Calculated properties

According to r²SCAN+U+rVV10, triclinic KMoH2Br8 (P-1) has an electron DOS mass mde of 1.0 m_e, an effective conduction band density of states (300 K) of 2.6e+19 cm⁻³, a ΔE to next CB (same spin) of 0.41 eV, an energy distance to the bottom of the conduction band of opposite spin of 1.51 eV, a hole mass of 1.4 m_e and a hole DOS effective mass of 1.6 m_e.
At the r2SCAN level, orthorhombic Rb5RuO4F2 (Amm2) shows an electron DOS mass mde of 10 m_e, an effective conduction band density of states (300 K) of 8.1e+20 cm⁻³, a ΔE to next CB (same spin) of 0.48 eV, a hole mass of 20 m_e, a hole DOS effective mass of 11 m_e and an effective density of states in the valence band at 300 K of 9.4e+20 cm⁻³.
According to r²SCAN+rVV10, trigonal RbAgPuCl6 (P-31c) has an electron DOS mass mde of 15 m_e, an effective conduction band density of states (300 K) of 1.4e+21 cm⁻³, a ΔE to next CB (same spin) of 0.00 eV, an energy distance to the bottom of the conduction band of opposite spin of 1.08 eV, a hole mass of 16 m_e and a hole DOS effective mass of 8.8 m_e.
According to r²SCAN+rVV10, orthorhombic WOTe7Cl5 (Pcca) has an electron DOS mass mde of 3.3 m_e, an effective conduction band density of states (300 K) of 1.5e+20 cm⁻³, a ΔE to next CB (same spin) of 0.08 eV, a hole mass of 12 m_e, a hole DOS effective mass of 6.5 m_e and an effective density of states in the valence band at 300 K of 4.1e+20 cm⁻³.
According to r2SCAN, triclinic Li2BiS3 (P-1) has an electron DOS mass mde of 1.9 m_e, an effective conduction band density of states (300 K) of 6.7e+19 cm⁻³, a ΔE to next CB of 0.48 eV, a hole mass of 0.66 m_e, a hole DOS effective mass of 1.5 m_e and an effective density of states in the valence band at 300 K of 4.5e+19 cm⁻³.
At the r²SCAN+rVV10 level, trigonal SrMgCdBr6 (P-31c) shows an electron DOS mass mde of 0.39 m_e, an effective conduction band density of states (300 K) of 6.2e+18 cm⁻³, a ΔE to next CB of 0.43 eV, a hole mass of 5.2 m_e, a hole DOS effective mass of 17 m_e and an effective density of states in the valence band at 300 K of 1.8e+21 cm⁻³.
According to r²SCAN+rVV10, monoclinic RbGaCl3 (P2_1/c) has an electron DOS mass mde of 6.2 m_e, an effective conduction band density of states (300 K) of 3.9e+20 cm⁻³, a ΔE to next CB of 0.00 eV, a hole mass of 10 m_e, a hole DOS effective mass of 8.3 m_e and an effective density of states in the valence band at 300 K of 6e+20 cm⁻³.
According to r²SCAN+rVV10, orthorhombic Ra2CdAs2 (Cmc2_1) has an electron DOS mass mde of 0.11 m_e, an effective conduction band density of states (300 K) of 9.6e+17 cm⁻³, a ΔE to next CB of 1.11 eV, a hole mass of 0.45 m_e, a hole DOS effective mass of 0.57 m_e and an effective density of states in the valence band at 300 K of 1.1e+19 cm⁻³.
According to r²SCAN+rVV10, monoclinic Zn(N3)2 (P2_1/c) has an electron DOS mass mde of 8.4 m_e, an effective conduction band density of states (300 K) of 6.1e+20 cm⁻³, a ΔE to next CB of 0.00 eV, a hole mass of 4.1 m_e, a hole DOS effective mass of 6.5 m_e and an effective density of states in the valence band at 300 K of 4.1e+20 cm⁻³.
According to r2SCAN, Li2Ca2P6O18·8H2O (P-1) has an electron DOS mass mde of 0.55 m_e, an effective conduction band density of states (300 K) of 1e+19 cm⁻³, a ΔE to next CB of 1.42 eV, a hole mass of 33 m_e, a hole DOS effective mass of 12 m_e and an effective density of states in the valence band at 300 K of 1.1e+21 cm⁻³.
According to r2SCAN, Sr2Cu2S3 (C2/m) has an electron DOS mass mde of 0.37 m_e, an effective conduction band density of states (300 K) of 5.7e+18 cm⁻³, a ΔE to next CB of 0.42 eV, a hole mass of 1.2 m_e, a hole DOS effective mass of 3.2 m_e and an effective density of states in the valence band at 300 K of 1.4e+20 cm⁻³.
At the r2SCAN level, Ba2ThTcO6 (Fm-3m) shows an electron DOS mass mde of 2.1 m_e, an effective conduction band density of states (300 K) of 7.5e+19 cm⁻³, a ΔE to next CB (same spin) of 0.49 eV, a hole mass of 1.8 m_e, a hole DOS effective mass of 3.0 m_e and an effective density of states in the valence band at 300 K of 1.3e+20 cm⁻³.
At the r²SCAN+U level, triclinic Li2AgNiF6 (P1) shows an electron DOS mass mde of 3.9 m_e, an effective conduction band density of states (300 K) of 2e+20 cm⁻³, an energy distance to the bottom of the conduction band of opposite spin of 3.87 eV, a hole mass of 2.8 m_e, a hole DOS effective mass of 2.5 m_e and an effective density of states in the valence band at 300 K of 9.7e+19 cm⁻³.
At the r²SCAN+rVV10 level, trigonal CsKNaAs (P-3m1) shows an electron DOS mass mde of 0.18 m_e, an effective conduction band density of states (300 K) of 1.9e+18 cm⁻³, a ΔE to next CB of 1.77 eV, a hole mass of 3.6 m_e, a hole DOS effective mass of 7.1 m_e and an effective density of states in the valence band at 300 K of 4.7e+20 cm⁻³.
At the r²SCAN+rVV10 level, monoclinic C6H6N6O3 (P2_1/m) shows an electron DOS mass mde of 14 m_e, an effective conduction band density of states (300 K) of 1.4e+21 cm⁻³, a ΔE to next CB of 0.02 eV, a hole mass of 3.4 m_e, a hole DOS effective mass of 4.0 m_e and an effective density of states in the valence band at 300 K of 2e+20 cm⁻³.
At the r²SCAN+rVV10 level, monoclinic Cs2AsTe3 (P2_1/c) shows an electron DOS mass mde of 1.7 m_e, an effective conduction band density of states (300 K) of 5.5e+19 cm⁻³, a ΔE to next CB of 0.14 eV, a hole mass of 1.5 m_e, a hole DOS effective mass of 1.6 m_e and an effective density of states in the valence band at 300 K of 5.1e+19 cm⁻³.